{"formula": "AuCs2Br", "sg": "R3m, no. 160", "xc": "RS-DDH", "calculated minimum direct energy gap [eV]": 4.731}
{"formula": "Mo3B2(2 0 1) surface", "sg": "P4/mbm, no. 127", "case": "terminated by B over Mo", "xc": "DFT-r2SCAN", "WF [eV]": 4.69}
{"formula": "TaTe2(20-1)/Cu2WS4(001) Schottky contact", "xc": "r²SCAN+rVV10 with HSE06 band edges", "remark": "this method failed a lab check: a barrier's change between two metals on one substrate", "Schottky barrier Φn [eV]": 1.00, "Schottky barrier Φp [eV]": 1.30}
{"formula": "tetragonal NbNaO3", "sg": "P4/mbm, no. 127", "xc": "DFT-r2SCAN", "number of 4d electrons per niobium atom in filled states": 2.5, "centre of gravity of the occupied Nb 4d states with respect to the top of the valence band [eV]": -3.81, "number of 2p electrons per oxygen atom in filled states": 4.9, "centre of gravity of the occupied O 2p states with respect to the top of the valence band [eV]": -2.31}